DFT results

rhombohedral GaAlF6 (R-3)
functional: DFT-r2SCAN
average phonon frequency of the Ga atoms: 265 cm⁻¹
average phonon frequency of the Al atoms: 459 cm⁻¹
average phonon frequency of the F atoms: 348 cm⁻¹

orthorhombic NH4Al(BH4)4 (Fddd)
functional: r²SCAN+rVV10
average phonon frequency of the N atoms: 601 cm⁻¹
average phonon frequency of the H atoms: 1417 cm⁻¹
average phonon frequency of the Al atoms: 311 cm⁻¹
average phonon frequency of the B atoms: 580 cm⁻¹

monoclinic Sr2Cu2ZrSe5 (C2/m)
functional: DFT-r2SCAN
average phonon frequency of the Sr atoms: 99 cm⁻¹
average phonon frequency of the Cu atoms: 122 cm⁻¹
average phonon frequency of the Zr atoms: 127 cm⁻¹
average phonon frequency of the Se atoms: 140 cm⁻¹

monoclinic PdGeTeS2 (C2/m)
functional: r²SCAN+rVV10
average phonon frequency of the Pd atoms: 142 cm⁻¹
average phonon frequency of the Ge atoms: 196 cm⁻¹
average phonon frequency of the Te atoms: 125 cm⁻¹
average phonon frequency of the S atoms: 251 cm⁻¹

PtAlO4 (I41md)
functional: DFT-r2SCAN
average phonon frequency of the Pt atoms: 217 cm⁻¹
average phonon frequency of the Al atoms: 384 cm⁻¹
average phonon frequency of the O atoms: 524 cm⁻¹

double perovskite NaCa2IO6
functional: DFT-r2SCAN
average phonon frequency of the Na atoms: 230 cm⁻¹
average phonon frequency of the Ca atoms: 210 cm⁻¹
average phonon frequency of the I atoms: 281 cm⁻¹
average phonon frequency of the O atoms: 440 cm⁻¹

Y6Pt13Ga4 (Im-3m)
functional: DFT-r2SCAN
average phonon frequency of the Y atoms: 135 cm⁻¹
average phonon frequency of the Pt atoms: 106 cm⁻¹
average phonon frequency of the Ga atoms: 170 cm⁻¹

orthorhombic Ca5Ga6O14 (Cmc21)
functional: DFT-r2SCAN
average phonon frequency of the Ca atoms: 214 cm⁻¹
average phonon frequency of the Ga atoms: 253 cm⁻¹
average phonon frequency of the O atoms: 439 cm⁻¹

orthorhombic K2CrOF5 (Cmcm)
functional: r²SCAN+U
average phonon frequency of the K atoms: 116 cm⁻¹
average phonon frequency of the Cr atoms: 377 cm⁻¹
average phonon frequency of the O atoms: 410 cm⁻¹
average phonon frequency of the F atoms: 289 cm⁻¹

tetragonal MgZrPt2Sb2 (I-42d)
functional: DFT-r2SCAN
average phonon frequency of the Mg atoms: 224 cm⁻¹
average phonon frequency of the Zr atoms: 190 cm⁻¹
average phonon frequency of the Pt atoms: 107 cm⁻¹
average phonon frequency of the Sb atoms: 144 cm⁻¹

rhombohedral Ga3O3(PO4) (R3m)
functional: DFT-r2SCAN
average phonon frequency of the Ga atoms: 244 cm⁻¹
average phonon frequency of the P atoms: 659 cm⁻¹
average phonon frequency of the O atoms: 515 cm⁻¹

NbIr3 (Pm-3m)
functional: DFT-r2SCAN
average phonon frequency of the Nb atoms: 188 cm⁻¹
average phonon frequency of the Ir atoms: 144 cm⁻¹

orthorhombic Tm2Ni2Al (Immm)
functional: DFT-r2SCAN
average phonon frequency of the Tm atoms: 94 cm⁻¹
average phonon frequency of the Ni atoms: 147 cm⁻¹
average phonon frequency of the Al atoms: 265 cm⁻¹

tetragonal Zr2Pd2InSb (I-42d)
functional: DFT-r2SCAN
average phonon frequency of the Zr atoms: 165 cm⁻¹
average phonon frequency of the Pd atoms: 148 cm⁻¹
average phonon frequency of the In atoms: 135 cm⁻¹
average phonon frequency of the Sb atoms: 138 cm⁻¹

tetragonal Ta3B2 (P4/mbm)
functional: DFT-r2SCAN
average phonon frequency of the Ta atoms: 171 cm⁻¹
average phonon frequency of the B atoms: 536 cm⁻¹

monoclinic CoBr2·2H2O (C2/m)
functional: r²SCAN+U+rVV10
average phonon frequency of the Co atoms: 167 cm⁻¹
average phonon frequency of the O atoms: 393 cm⁻¹
average phonon frequency of the H atoms: 1599 cm⁻¹
average phonon frequency of the Br atoms: 104 cm⁻¹

hexagonal SrF2 (P-62m)
functional: DFT-r2SCAN
average phonon frequency of the Sr atoms: 146 cm⁻¹
average phonon frequency of the F atoms: 246 cm⁻¹

orthorhombic Nd2Cu2Cd (Cmmm)
functional: DFT-r2SCAN
average phonon frequency of the Nd atoms: 83 cm⁻¹
average phonon frequency of the Cu atoms: 129 cm⁻¹
average phonon frequency of the Cd atoms: 77 cm⁻¹

Ba2Cu(AsO4)2 (C2/m)
functional: DFT-r2SCAN
average phonon frequency of the Ba atoms: 99 cm⁻¹
average phonon frequency of the Cu atoms: 213 cm⁻¹
average phonon frequency of the As atoms: 325 cm⁻¹
average phonon frequency of the O atoms: 436 cm⁻¹

NiPtO3 (R-3)
functional: r²SCAN+U
average phonon frequency of the Ni atoms: 220 cm⁻¹
average phonon frequency of the Pt atoms: 205 cm⁻¹
average phonon frequency of the O atoms: 502 cm⁻¹

cubic Cr4SiSe8 (F-43m)
functional: DFT-r2SCAN
average phonon frequency of the Cr atoms: 220 cm⁻¹
average phonon frequency of the Si atoms: 320 cm⁻¹
average phonon frequency of the Se atoms: 153 cm⁻¹

columbite-(Mn) (MnNb2O6)
functional: r²SCAN+U
average phonon frequency of the Mn atoms: 186 cm⁻¹
average phonon frequency of the Nb atoms: 251 cm⁻¹
average phonon frequency of the O atoms: 438 cm⁻¹

Cu2F5 (C2/c)
functional: DFT-r2SCAN
average phonon frequency of the Cu atoms: 244 cm⁻¹
average phonon frequency of the F atoms: 298 cm⁻¹

MgHg3Se4 (P-43m)
functional: r²SCAN+rVV10
average phonon frequency of the Mg atoms: 243 cm⁻¹
average phonon frequency of the Hg atoms: 57 cm⁻¹
average phonon frequency of the Se atoms: 143 cm⁻¹

trigonal Ca3ZnGe5O14 (P321)
functional: DFT-r2SCAN
average phonon frequency of the Ca atoms: 197 cm⁻¹
average phonon frequency of the Zn atoms: 182 cm⁻¹
average phonon frequency of the Ge atoms: 286 cm⁻¹
average phonon frequency of the O atoms: 461 cm⁻¹

Co3Al3Si (R-3m)
functional: DFT-r2SCAN
average phonon frequency of the Co atoms: 216 cm⁻¹
average phonon frequency of the Al atoms: 306 cm⁻¹
average phonon frequency of the Si atoms: 270 cm⁻¹

trigonal BiFePtO6 (P-31c)
functional: r²SCAN+U
average phonon frequency of the Bi atoms: 131 cm⁻¹
average phonon frequency of the Fe atoms: 247 cm⁻¹
average phonon frequency of the Pt atoms: 195 cm⁻¹
average phonon frequency of the O atoms: 426 cm⁻¹

Sc2RuSi2 (C2/m)
functional: DFT-r2SCAN
average phonon frequency of the Sc atoms: 197 cm⁻¹
average phonon frequency of the Ru atoms: 181 cm⁻¹
average phonon frequency of the Si atoms: 313 cm⁻¹

trigonal CoPtRuO6 (P-31c)
functional: r²SCAN+U
average phonon frequency of the Co atoms: 192 cm⁻¹
average phonon frequency of the Pt atoms: 188 cm⁻¹
average phonon frequency of the Ru atoms: 228 cm⁻¹
average phonon frequency of the O atoms: 458 cm⁻¹

Sr2Ir(OH)8 (P21/c)
functional: DFT-r2SCAN
average phonon frequency of the Sr atoms: 131 cm⁻¹
average phonon frequency of the Ir atoms: 178 cm⁻¹
average phonon frequency of the O atoms: 403 cm⁻¹
average phonon frequency of the H atoms: 1673 cm⁻¹

rhombohedral NaSr3RuO6 (R-3c)
functional: DFT-r2SCAN
average phonon frequency of the Na atoms: 234 cm⁻¹
average phonon frequency of the Sr atoms: 144 cm⁻¹
average phonon frequency of the Ru atoms: 263 cm⁻¹
average phonon frequency of the O atoms: 385 cm⁻¹

perovskite NdRhO3 (Pnma)
functional: DFT-r2SCAN
average phonon frequency of the Nd atoms: 140 cm⁻¹
average phonon frequency of the Rh atoms: 237 cm⁻¹
average phonon frequency of the O atoms: 428 cm⁻¹